DFT results

formula  space group  functional  result
HfNi2Cu  I4/mmm  DFT-r2SCAN  Hf 5d electron count per atom (filled states) 3.3; occupied Hf 5d band centre relative to EF -3.03 eV; Ni 3d electron count per atom (filled states) 8.9; occupied Ni 3d band centre relative to EF -2.04 eV; Cu 3d electron count per atom (filled states) 9.7; occupied Cu 3d band centre relative to EF -3.52 eV
YAl6  P4/nbm  DFT-r2SCAN  Y 4d electron count per atom (filled states) 2.3; occupied Y 4d band centre relative to EF -2.25 eV; Al 3p electron count per atom (filled states) 2.1; occupied Al 3p band centre relative to EF -3.57 eV
C7H6BNO3  P21/c  r2SCAN+rVV10  C 2p electron count per atom (filled states) 2.8; occupied C 2p band center relative to the valence band maximum -4.34 eV; H 1s electron count per atom (filled states) 0.6; occupied H 1s band center relative to the valence band maximum -5.85 eV; B 2p electron count per atom (filled states) 1.3; occupied B 2p band center relative to the valence band maximum -4.96 eV
CuNi(SO4)2  P21/c  r2SCAN+U  Cu 3d electron count per atom (filled states) 9.2; occupied Cu 3d band center relative to the valence band maximum -3.35 eV; Ni 3d electron count per atom (filled states) 8.2; occupied Ni 3d band center relative to the valence band maximum -2.38 eV; S 3p electron count per atom (filled states) 1.2; occupied S 3p band center relative to the valence band maximum -6.52 eV
C16H12CdN6O4  C2/c  r2SCAN+rVV10  N 2p electron count per atom (filled states) 3.4; occupied N 2p band center relative to the valence band maximum -4.97 eV; H 1s electron count per atom (filled states) 0.6; occupied H 1s band center relative to the valence band maximum -6.24 eV
V6Cr5Ir  Immm  DFT-r2SCAN  V 3d electron count per atom (filled states) 3.9; occupied V 3d band centre relative to EF -1.74 eV; Cr 3d electron count per atom (filled states) 5.2; occupied Cr 3d band centre relative to EF -1.68 eV; Ir 5d electron count per atom (filled states) 7.9; occupied Ir 5d band centre relative to EF -4.04 eV
tetragonal PbVO3  -  r2SCAN+U  Pb 6s electron count per atom (filled states) 1.8; occupied Pb 6s band center relative to the valence band maximum -6.19 eV; Pb 6p electron count per atom (filled states) 1.0; occupied Pb 6p band center relative to the valence band maximum -4.09 eV; V 3d electron count per atom (filled states) 3.0; occupied V 3d band center relative to the valence band maximum -3.59 eV
K3ScPu2S6  C2/m  r2SCAN+rVV10  S 3p electron count per atom (filled states) 4.8; occupied S 3p band center relative to the valence band maximum -2.85 eV